DFT results

Task: estimate the GGA-PBEsol result for Cu2SnS3 in Cc (-1% uniaxial strain along [001]).
Answer: lowest optical phonon frequency at Γ (imaginary shown as negative) 53.78 cm-1

Q: What does HISS+SOC give for TlK4CuO2S in P4/mmm?
A: The lowest optical phonon frequency at Γ (imaginary shown as negative) is -70.55 cm-1.

Q: What does r2SCAN+rVV10 give for triclinic RbAuBr6 in P-1?
A: The electric field gradient Vzz at Rb is 2.66 ×10²¹ V/m², the EFG asymmetry parameter η at the Rb site is 0.50, the abs(CQ) for Rb is 8.57 MHz and the max. NQR freq. (Rb) is 4.46 MHz.

Task: estimate the r²SCAN result for rhombohedral CsSbO3 in R-3.
Answer: formation energy -1.71 eV per atom

Task: estimate the r²SCAN result for C15 ScIr2.
Answer: smallest principal value of the plasma frequency tensor 2.79 eV, largest plasma energy ħω_p along any direction 2.79 eV, Drude plasma frequency for E ∥ a 2.79 eV, unscreened plasma frequency along b 2.79 eV, c-axis plasma frequency 2.79 eV and rms electron velocity at the Fermi level 2.72 10⁵ m/s

Task: estimate the r²SCAN result for the (0001) surface of Na3Ti3Mo4Si4N16 in P-3m1.
Answer: surface energy per unit area 0.04 J m⁻²

Task: estimate the r²SCAN result for ScTiAu4Ga2 in P4/mmm.
Answer: partial DOS of Sc 3d states at EF per eV and Sc atom 0.47, partial DOS of Ti 3d states at EF per eV and Ti atom 0.89, partial DOS of Au 5d states at EF per eV and Au atom 0.067, partial DOS of Ga 4s states at EF per eV and Ga atom 0.034 and partial DOS of Ga 4p states at EF per eV and Ga atom 0.23

Task: estimate the r2SCAN+rVV10 result for a (111)-oriented cubic ZnMn2Te4 surface in Fd-3m (terminated by Zn over 3 Te).
Answer: vacuum work function 5.24 eV

Q: What does strained cells' stresses (r2SCAN+U) give for Mg6NiO8 in Fm-3m?
A: The P-wave modulus M as provided to AMSET is 310 GPa.

Task: estimate the LDA result for rhombohedral CdB2GeO6 in R-3.
Answer: lowest optical phonon frequency at Γ (imaginary shown as negative) 146.5 cm-1

Task: estimate the r²SCAN result for tetragonal nickel sulphide in P4_2/mnm.
Answer: volume-normalised absorption cross-section of a small spherical particle in water over 400–700 nm 33 μm²/μm³ and volume-normalised absorption cross-section of a small spherical particle in water over 700–1350 nm 4.6 μm²/μm³

Task: estimate the r2SCAN+rVV10 shifted to the HSE06 gap result for vacancy-ordered double perovskite Rb2TeCl6 in Fm-3m.
Answer: direct absorption onset at α = 10 μm⁻¹ 3.53 eV, coefficient of direct absorption for 589 nm light 0.00 per μm and limiting efficiency of a 0.5-micrometre-thick solar cell based on the direct absorption spectrum 1.3 %